Calculated properties

crystal, symmetry, method, unit cell volume [Å³], number of atoms in the cell
Al₄CS₂O₂, Cmc2₁, r2SCAN, 587.4, 36